DFT results

According to DFT-r2SCAN, CuSr<sub>2</sub>O<sub>2</sub>Br<sub>2</sub> (I4/mmm) has a total magnetic moment of 0.00 μB per formula unit.
At the MS-B86bl level, RhCoMo<sub>4</sub> (F-43m) (remark: another spin order may be lower) shows a total magnetic moment of 1.54 μB per formula unit.
At the revTPSS level, Cu<sub>4</sub>Ni<sub>3</sub>Co (P4mm) (remark: another spin order may be lower) shows a total magnetic moment of 3.30 μB per formula unit.
According to r2SCAN+rVV10, BiTe (Fm-3m) has a total magnetic moment of 0.00 μB per formula unit.
At the r2SCAN+rVV10 level, Na<sub>3</sub>Mg<sub>2</sub>C<sub>2</sub>N<sub>13</sub> (C2/m) shows a total magnetic moment of 0.00 μB per formula unit.
According to rev-vdW-DF2+SOC, MoCrTi<sub>2</sub> (P4/mmm) (remark: another spin order may be lower) has a total magnetic moment of 2.09 μB per formula unit.
At the OFR2 level, Co<sub>2</sub>FeMn (P4/mmm) shows a total magnetic moment of 9.0 μB per formula unit.
According to HSE12, GdKTe<sub>2</sub> (R-3m) (remark: other calculations of this phase find no net moment) has a total magnetic moment of 7.0 μB per formula unit.
At the DFT-PBEsol level, NdCdMg<sub>2</sub> (Fm-3m) (remark: other calculations of this phase find no net moment) shows a total magnetic moment of 3.68 μB per formula unit.
According to DFT-HSE06, Ni<sub>3</sub>Ru<sub>3</sub>Co (Imm2) (remark: doubtful: the cell isn't fully relaxed; another spin order may be lower) has a total magnetic moment of 7.01 μB per formula unit.
At the PBE+U level, HfCo<sub>3</sub>Rb<sub>2</sub>F<sub>12</sub> (R-3m) (remark: another spin order may be lower) shows a total magnetic moment of 3.01 μB per formula unit.
At the DFT-r2SCAN level, Cu<sub>5</sub>Pd<sub>4</sub>Ni<sub>4</sub> (I4/m) shows a total magnetic moment of 3.62 μB per formula unit.
At the rev-vdW-DF2 level, LuCl<sub>3</sub> (P6<sub>3</sub>/mmc) shows a total magnetic moment of 0.00 μB per formula unit.
At the PBE+U level, Gd3B2O6F3 (C2/c) shows a total magnetic moment of 21.0 μB per formula unit.
At the DFT-HSE06 level, Ba2SnTcO6 (P4/mmm) shows a total magnetic moment of 0.00 μB per formula unit.
According to DFT-r2SCAN, PtCu2Au7AlO2 (P3m1) has a total magnetic moment of 0.00 μB per formula unit.